glassy 36.1La₂O₃–54.4ZrO₂–9.5TeO₂ (mol%)
functional: r²SCAN+rVV10
remark: a learned potential made the glass
density: 5.80 g/cm³

hexagonal La₃RuIn intermetallic in P6₃/mmc, #194
functional: DFT (r2SCAN)
density: 6.98 g/cm³
energy above competing phases: -43 meV/atom
cohesive energy: 4.60 eV/atom
states at Fermi level: 0.49 per eV per atom

tetragonal rutile SnO₂, no spin
functional: DFT (r2SCAN)
density: 6.89 g/cm³
cohesive energy: 4.81 eV/atom
measured: SnO2 (P42/mnm): cohesive energy = 330 kcal/mol; SnO2 (tetragonal, P42/mnm): density = 6.9 g/cm³

orthorhombic scandium tungsten arsenide ScWAs₃ in Cmc2₁, #36
functional: r²SCAN+rVV10
density: 8.24 g/cm³
energy above competing phases: 237 meV/atom
cohesive energy: 4.82 eV/atom
states at Fermi level: 0.28 per eV per atom

trigonal indium sulfide In₂S in P-3m1, #164
functional: r²SCAN+rVV10
density: 5.85 g/cm³
energy above competing phases: 84 meV/atom
cohesive energy: 3.18 eV/atom
states at Fermi level: 0.29 per eV per atom
measured: In2S (phase not stated): density = 5.87 g/cm³

tetragonal ordered Ba₀.₂₅Sr₀.₇₅ZrO₃ in I4mm, #107
functional: r²SCAN+rVV10
density: 5.62 g/cm³
energy above competing phases: 27 meV/atom
cohesive energy: 6.94 eV/atom

CuInHfSeS2 in Cmcm
functional: DFT (r2SCAN)
remark: elastically unstable
density: 6.25 g/cm³

amorphous Ge30Sb8Se35Te27
functional: r²SCAN+rVV10
remark: a learned potential made the glass
density: 4.95 g/cm³

Mg3Ag8Be in Amm2
functional: DFT (PBEsol)
density: 7.95 g/cm³
states at Fermi level: 0.30 per eV per atom

glassy 80SnO₂–12SiO₂–8WO₃ (mol%)
functional: r²SCAN+rVV10
remark: a learned potential made the glass
density: 6.20 g/cm³

orthorhombic CsCuThSeS₂ in Cmcm, #63
functional: DFT (r2SCAN)
density: 5.34 g/cm³
cohesive energy: 4.82 eV/atom

monoclinic Th₃As₅S in C2/m, #12
functional: DFT (r2SCAN)
density: 8.56 g/cm³
energy above competing phases: -3 meV/atom
states at Fermi level: 0.22 per eV per atom

cubic ordered Rb₀.₈₇₅Na₀.₁₂₅Ge₀.₇₅Si₀.₂₅ in Pa-3, #205
functional: DFT (r2SCAN)
density: 3.25 g/cm³
energy above competing phases: -1 meV/atom
cohesive energy: 2.68 eV/atom

a-Fe₄₄Co₃₆B₂₀
functional: DFT (r2SCAN)
remark: a learned potential made the glass
density: 7.765 g/cm³
mean coordination: 12.185
mean bond length: 2.443 Å
formation energy: 0.004 eV/atom

triclinic barium nickel palladium oxide Ba₂NiPdO₅ in P-1, #2
functional: DFT (r2SCAN)
density: 5.98 g/cm³
energy above competing phases: 41 meV/atom
cohesive energy: 4.86 eV/atom

orthorhombic Mn₂Ir intermetallic in Cmcm, #63
functional: DFT (r2SCAN)
density: 12.10 g/cm³
cohesive energy: 4.94 eV/atom
states at Fermi level: 0.447 per eV per atom

TiMoRe2 in Fm-3m
functional: DFT (r2SCAN)
density: 14.23 g/cm³
energy above competing phases: -30 meV/atom
cohesive energy: 6.69 eV/atom
states at Fermi level: 0.32 per eV per atom

tetragonal cadmium antimonide CdSb₂ in P4₁2₁2, #92
functional: r²SCAN+rVV10
density: 5.58 g/cm³
energy above competing phases: 37 meV/atom
cohesive energy: 2.32 eV/atom

hexagonal Ni₂SbTe in P-6m2, #187
functional: DFT (PBEsol)
density: 8.81 g/cm³
energy above competing phases: 13 meV/atom
states at Fermi level: 0.61 per eV per atom

tetragonal molybdenum boride MoB₂ in I4₁/amd, #141
functional: DFT (r2SCAN)
density: 7.506 g/cm³
mean distance to the nearest neighbour: 1.976 Å
lattice constant a: 3.104 Å
lattice constant c: 10.80 Å
mean distance from the Mo site to its 12 nearest neighbours: 2.374 Å
measured: MoB2 (phase not stated): density = 7.78 g/cm³ (X-ray density from lattice constants)

tetragonal iron platinum oxide FePtO₄ in I4₁md, #109
functional: r²SCAN+U
density: 8.14 g/cm³

monoclinic ordered VI₀.₇₅Br₁.₂₅ in Cm, #8
functional: r²SCAN+D3(BJ)
remark: not the ground state
density: 4.793 g/cm³
mean distance to the nearest neighbour: 2.691 Å
lattice constant a: 13.49 Å
lattice constant b: 7.826 Å
lattice constant c: 6.466 Å
β of the conventional cell: 92.41 °

hexagonal Ti₂Mn₃Ga intermetallic in P6₃/mmc, #194
functional: DFT (r2SCAN)
density: 6.26 g/cm³
cohesive energy: 3.88 eV/atom
states at Fermi level: 0.81 per eV per atom

triclinic ordered K₀.₆₂₅Na₀.₃₇₅Ta₀.₃₇₅Nb₀.₆₂₅O₃ in P1, #1
functional: DFT (r2SCAN)
density: 5.42 g/cm³
energy above competing phases: 12 meV/atom
cohesive energy: 6.10 eV/atom

rhombohedral lanthanum magnesium nitride La₃Mg₂N₄ in R-3m, #166
functional: DFT (r2SCAN)
density: 5.93 g/cm³
energy above competing phases: 39 meV/atom
cohesive energy: 5.06 eV/atom
states at Fermi level: 0.12 per eV per atom

cubic titanium gallium nitride Ti₇GaN₂ in Fm-3m, #225
functional: DFT (r2SCAN)
density: 5.11 g/cm³

orthorhombic dysprosium manganese germanide DyMnGe in Pnma, #62
functional: DFT (r2SCAN)
density: 8.14 g/cm³
energy above competing phases: -13 meV/atom
states at Fermi level: 0.84 per eV per atom

hexagonal samarium nickel aluminum silicide Sm₃NiAl₃Si₂ in P-62m, #189
functional: DFT (r2SCAN)
density: 6.05 g/cm³
states at Fermi level: 0.474 per eV per atom

Sc12Ni6In in Im-3
functional: DFT (r2SCAN)
density: 4.56 g/cm³
energy above competing phases: 13 meV/atom
cohesive energy: 4.52 eV/atom
states at Fermi level: 0.88 per eV per atom

TiW7 in Im-3m
functional: DFT (r2SCAN)
density: 17.51 g/cm³
energy above competing phases: 7 meV/atom
cohesive energy: 7.62 eV/atom
states at Fermi level: 0.31 per eV per atom

glassy 55Ta₂O₅–26.4ZrO₂–18.6HfO₂ (mol%)
functional: r²SCAN+rVV10
remark: a learned potential made the glass
density: 7.451 g/cm³
Young's modulus: 105.043 GPa
mean coordination of the cations: 5.916
mean bond length: 2.018 Å
formation energy: -3.195 eV/atom

monoclinic manganese palladium oxide MnPdO₄ in P2/c, #13
functional: r²SCAN+U
density: 6.38 g/cm³
energy above competing phases: 32 meV/atom